We ran DD-RSH-CAM on Li6NCl3 (P-3m1) and found that its theoretical band gap is 4.4 eV.
When BiTeSe3 (P2_1/m) (under 1.5 GPa) is calculated with DFT-HSE06, the theoretical band gap is 0.0 eV.